Calculated properties

Ca-Al compound Ca3Al8 (Immm, orthorhombic); DFT (r2SCAN); electrons per atom (filled shells, Al 3p): 2.5; band centre from the Fermi level (filled shells, Al 3p): -2.79 eV
manganese hafnium titanium oxide (Mn2HfTiO6) (R3, rhombohedral); r²SCAN+U; Curie temperature: 40 K; mean field temperature: 67 K; Curie Weiss temperature: -123 K; magnon bandwidth: 7.3 meV
Mo-Mn-Co compound MoMnCo2 (Cmcm, orthorhombic), nonmagnetic calculation; DFT (r2SCAN); density: 9.76 g/cm³; cohesive energy: 4.26 eV/atom; states at Fermi level: 0.668 per eV per atom
yttrium iridium oxide (Y2IrO6) (P42/mnm, tetragonal); DFT (r2SCAN); bulk over shear modulus: 2.77; longitudinal sound speed: 6.27 km/s; transverse sound speed: 3.10 km/s; mean sound speed: 3.48 km/s; Debye temperature: 435 K; minimum lattice thermal conductivity: 1.2 W/(m K)
SbAs3 (R3, rhombohedral); r²SCAN+rVV10; formation energy: 0.05 eV/atom
Ta-Rh-Al compound TaRh2Al (I4/mmm, tetragonal); hybrid DFT (HSE06); density of states within about 0.2 eV of the Fermi level: 0.141 states/eV per atom
sodium rubidium potassium arsenide (NaRbKAs) (F-43m, cubic); SCAN; volume: 33.3 Å³/atom
amorphous Ge0.28As0.29Te0.23Se0.2; r²SCAN with HSE06's shift (remark: a learned potential made the glass; this method failed a lab check: Tauc gap, between like materials); calculated Tauc gap: 0.791 eV
lithium cadmium oxide (Li2CdO2) (P-3m1, trigonal); DFT (r2SCAN); electrons per atom (filled shells, Cd 4d): 10; band centre from the valence band top (filled shells, Cd 4d): -6.54 eV; electrons per atom (filled shells, O 2p): 5.4; band centre from the valence band top (filled shells, O 2p): -1.57 eV
aluminum cobalt phosphide (AlCo6P4) (P-6m2, hexagonal); DFT (r2SCAN); phonon-limited resistivity at 300 K: 90.4 μΩ cm
Rb2TlInCl6 (P21/c); r²SCAN+rVV10; elastic constant (C11): 20.5 GPa; elastic constant (C12): 20.6 GPa; elastic constant (C13): 14.2 GPa; elastic constant (C22): 35.8 GPa; elastic constant (C23): 15.3 GPa; elastic constant (C33): 39.0 GPa
CuAl2AsSe2 (I-4m2, tetragonal), (116) slab, outermost layer CuAl2AsSe2, subsurface CuAl2AsSe2, from the bulk band edges; DFT (r2SCAN); surface ionization energy: 5.05 eV